r2SCAN run on YNi2GaSi in P4/nmm finished: plasma frequency along the a axis = 5.3 eV, Drude plasma energy ħω_p in the c direction = 3.8 eV
r2SCAN run on TaGa3 in I4/mmm finished: plasma frequency along the a axis = 2.5 eV, Drude plasma energy ħω_p in the c direction = 2.5 eV